DFT results

Tl2ReTcS4 [#1] by r2SCAN+rVV10 => cell volume (24 atoms) 568.1 Å³
Bi5SbSe3Te6 [#8] by r2SCAN+D3(BJ) => cell volume 988.2 Å³, number of formula units Z 2
FeSeO4 [#63] by PBE+U => cell volume (Z = 4) 319.4 Å³, volume per atom 13.31 Å³
LaNbSe4 [#15] by MACE-MPA-0 (machine-learned potential) => cell volume 652.6 Å³, number of atoms in the cell 24, volume per atom 27.19 Å³
Sr3Sc3(BO3)5 [#146] by DFT-r2SCAN => cell volume (hexagonal axes, Z = 3) 897.8 Å³
Cu2Ga2SeTe3 [#5] by DFT-r2SCAN => cell volume (16 atoms) 414.1 Å³, volume per atom 25.88 Å³
Si4C3Ge [#38] by rev-vdW-DF2 => cell volume (16 atoms) 205.3 Å³
Hf2Ni9Sb [#123] by DFT-r2SCAN => cell volume (12 atoms) 151.1 Å³